Simulation summary

compound & symmetry & case & functional & remark & result \\
\hline
WMo2Se6 & P3m1, #156 & - & HSE06 + spin-orbit coupling & - & undoped conductivity σ along lattice vector a divided by scattering time τ at 900 K 0.0043 ×10¹⁸ per Ω m s \\
ZrNiAl & Pnma, #62 & - & r²SCAN & - & average QTAIM charge of Zr 1.47 e; average QTAIM charge of Ni -2.63 e; average QTAIM charge of Al 1.16 e \\
AgCd(SO4)2 & C2/m, #12 & - & r²SCAN & - & energy separation to the next valence band of the same spin 0.04 eV \\
InRhTiO5 & P21/c, #14 & - & r²SCAN & - & ρ 6.47 g/cm3; E_hull (compound itself excluded from the hull) 13 meV/atom; atomization energy per atom 5.43 eV/atom \\
In3Se4 & R-3m, #166 & - & MACE-MPA-0 (machine-learned potential) & doubtful: it includes the strain energy of another functional's geometry & E_form -0.49 eV/atom \\
BiAs3S6 (10-2) & P21/m, #11 & outermost layer Bi, subsurface S & r2SCAN+rVV10 & - & mean in-plane tensile surface stress 0.0 N/m \\
BaPtBi & P63/mmc, #194 & - & r2SCAN+rVV10 & - & total spin mag. moment incl. SO coupling 0.15 μB per formula unit \\
Sr2AgAl & Fm-3m, #225 & - & r2SCAN-L & - & N(E) within ~0.2 eV of E_F 0.847 states/eV per atom; mean Fermi velocity ⟨v_F⟩ 4.361 10⁵ m/s \\